1. Ag4AuSn (space group C2, No. 5), -3.6% [001] uniaxial strain: r2SCAN lowest optical phonon at the zone centre (negative if imaginary) 58.65 cm⁻¹